r2SCAN meta-GGA run on SrHo2O4 (Pnma, No. 62) finished: elastic constant (C44) = 76.4 GPa, elastic constant (C55) = 64.8 GPa, elastic constant (C66) = 63.4 GPa
HISS run on ScTi3 (Pmmn, No. 59), (001) facet, 20.9-Å-thick slab finished: work function = 3.4 eV